Calculated properties

According to SevenNet-0 (machine-learned potential), ZnIrCo2 [#123] has a lowest optical phonon at the zone centre (negative if imaginary) of 85.51 cm⁻¹.
According to EAM (force field), Ta4Mo [C2/m] has a lowest optical phonon at the zone centre (negative if imaginary) of 78.53 cm⁻¹.
According to r2SCAN, GaCu2BS4 [#82] has a lowest optical phonon at the zone centre (negative if imaginary) of 89.07 cm⁻¹, a mean electronic relative permittivity of 7.516, a long-wavelength refractive index (mean over directions) of 2.741 and a birefringence (extraordinary less ordinary index) of -0.011.
According to PBEsol, CuAl2-type NiZr2 (uniaxially strained by +2.25% along [110], zero transverse strain) has a lowest optical phonon at the zone centre (negative if imaginary) of 120.7 cm⁻¹.